- body-centered cubic K: r2SCAN+D4 cell volume V 150.2 Å³, number of atoms in the cell 2
- tetragonal Cu5S4Te [#82]: r2SCAN cell volume V 370.7 Å³, number of formula units Z 2
- tetragonal intermetallic YZr2Au [#99]: HSE06 cell volume V 95.36 Å³, number of atoms in the cell 4, volume per atom 23.84 Å³
- wurtzite HgTe [P63mc]: SOGGA cell volume V 136.5 Å³, number of formula units Z 2